## Sc6AuAl3 (No. 11)
r2SCAN meta-GGA results
states at the Fermi level per eV per atom of its element (Sc 3d): 0.83
states at the Fermi level per eV per atom of its element (Au 5d): 0.080
states at the Fermi level per eV per atom of its element (Al 3p): 0.24

## Cd2Zn2S3Se (R3m)
PET-OMAD-S (machine-learned potential) results
elastic constant C44: 19.19 GPa
Poisson's ratio (Hill average): 0.341
longitudinal speed of sound in a polycrystal: 4.385 km/s
transverse speed of sound in a polycrystal: 2.156 km/s
elastic Debye temperature: 254.6 K

## K3SrNi2F9 (P-3m1)
r2SCAN+U results
mean Bader charge (K): 0.90 e
mean Bader charge (Sr): 1.69 e
mean Bader charge (Ni): 1.49 e
mean Bader charge (F): -0.82 e

## Sc2Mg3Ag2Au (No. 115)
r2SCAN meta-GGA results
interband ε2 (0.5 eV): 95
interband ε2 (0.75 eV): 51
interband ε2 (1 eV): 25
interband ε2 (1.25 eV): 18
interband ε2 (1.5 eV): 11
interband ε2 (2 eV): 11